First-principles data

compound	symmetry	method	CIE L*	CIELAB a*	CIELAB b*	C*_ab
Sr₂Pt₅Ga₄	Fmmm	DFT (r2SCAN)	81	-2	8	9